Computed values

When Ca3Sc2S5 [R-3m] is calculated with DFT (r2SCAN), the transparency bandwidth above the lowest plasmon energy is 0.00 eV, the energy width of the hyperbolic regime is 0.28 eV, the chroma is 8, the lightness L* is 36, the color coordinate a* is 7 and the b* is 2.